DFT results

Sn4SiC3 (space group P3m1, #156) / rev-vdW-DF2 / unit cell volume (8 atoms): 144.2 Å³
manganese nickel silicide (Mn6Ni16Si7) (space group Fm-3m, #225) / r²SCAN / unit cell volume (Z = 4): 1347 Å³
CdGaBO4 (space group I-4, #82) / HSE / unit cell volume (14 atoms): 164.5 Å³
Ag6AsPS6 (space group R3, #146) / GGA-PBEsol / unit cell volume (hexagonal axes): 854.0 Å³ / number of atoms in the cell: 42